DFT results

crystal  symmetry  method  remark  result
CuFeNiPd8  Cm  EAM (force field)  -  unit-cell volume (22 atoms) 307.6 Å³
AgHf4In3  I4/mmm  PBEsol  -  unit-cell volume (16 atoms) 323.3 Å³
InNb2Rh2  I4/mmm  HSE06  doubtful: it relaxed to a cell whose proportions differ from the given one's by over 8%  unit-cell volume (Z = 2) 168.1 Å³; volume per atom 16.81 Å³
CuO6RhTe  C2/c  r²SCAN+U  -  unit-cell volume (Z = 4) 400.3 Å³
Cl6FeNb  C2  r²SCAN+U+rVV10  -  unit-cell volume 393.1 Å³; number of formula units Z 2; volume per atom 24.57 Å³
HfMo2O8Sn  P-4m2  MACE-MPA-0 (machine-learned potential)  -  unit-cell volume 131.4 Å³; number of atoms in the cell 12
Br2Cs2I4Pu  C2/m  r²SCAN+rVV10  -  unit-cell volume 761.4 Å³; number of formula units Z 2
SiC  Pa-3  r²SCAN  -  unit-cell volume 159.7 Å³; number of atoms in the cell 16
Ba3CaS4  Pm-3m  PBE  -  unit-cell volume (8 atoms) 250.1 Å³
Ca2ZnO3  Cmc21  r²SCAN+D3(BJ)  -  unit-cell volume 347.9 Å³; number of formula units Z 4
FeO (ferrous oxide)  Fm-3m  rVV10  -  unit-cell volume 78.96 Å³; number of formula units Z 4; volume per atom 9.870 Å³
Ga2Te5 (digallium pentatelluride)  I4/m  PBE  -  unit-cell volume (14 atoms) 465.8 Å³
Li3SbS4 (lithium tetrathioantimonate)  I-43m  LAK  -  unit-cell volume (Z = 2) 334.8 Å³
RbNaBi2F8  P2/m  WC  -  unit-cell volume 198.0 Å³; number of formula units Z 1
AsCa2O6Sc  P2_1/c  r²SCAN  -  unit-cell volume 223.8 Å³; number of atoms in the cell 20; volume per atom 11.19 Å³
CoSi2 (cobalt disilicide)  P6/mmm  GFN1-xTB (tight binding)  -  unit-cell volume 39.93 Å³; number of atoms in the cell 3
EuMg2Sb2  P-3m1  PBE  -  unit-cell volume 148.3 Å³; number of atoms in the cell 5; volume per atom 29.66 Å³
Bi2CdInRb  I-4m2  r²SCAN+rVV10  -  unit-cell volume (Z = 2) 342.7 Å³
Al9BaIr2  P6/mmm  r²SCAN  -  unit-cell volume (12 atoms) 233.2 Å³
LiNiTe2O8  P-1  r²SCAN+U  -  unit-cell volume (12 atoms) 128.9 Å³
InTe (indium(II) telluride)  P6_3/mmc  PBE+D3(BJ)  -  unit-cell volume 119.4 Å³; number of formula units Z 2
MnSn  P2_13  r²SCAN  -  unit-cell volume 155.8 Å³; number of atoms in the cell 8
AgCu4Ni2Ru  R-3m  PBEsol  -  unit-cell volume (hexagonal axes, 24 atoms) 290.7 Å³
Al2Se3 (aluminium selenide)  Imm2  PBEsol  -  unit-cell volume (10 atoms) 245.7 Å³
LaPb2PdZn  I-4m2  HSE06  -  unit-cell volume (Z = 2) 247.6 Å³
Ga4PtRu3  R-3m  PBEsol  -  unit-cell volume (hexagonal axes) 325.5 Å³; number of atoms in the cell 24
ZrVS4  P-3m1  LDA  -  unit-cell volume 108.9 Å³; number of formula units Z 1
CuPd3Zn2  P4/mmm  HSE06  -  unit-cell volume (6 atoms) 83.38 Å³
GeO6SiZr  P2  SevenNet-l3i5 (machine-learned potential)  -  unit-cell volume (Z = 1) 168.5 Å³
cubic pyrochlore Cd2O7Re2  -  r²SCAN+D4  -  unit-cell volume (88 atoms) 1071 Å³
Ni4SnY  P6/mmm  r²SCAN  -  unit-cell volume 273.1 Å³; number of formula units Z 3
fluorite-type Al2Cu  Fm-3m  LDA  -  unit-cell volume (12 atoms) 182.8 Å³